DFT results

Crystal & Space group & Method & Result \\
\hline
MgZrRu4 & F-43m & HSE06 & volume per atom 15.7 A^3/atom \\
IrRh2Zn & I-4m2 & SevenNet-0 (machine-learned potential) & lowest zone-center optical phonon frequency (negative if imaginary) 110.4 cm^-1 \\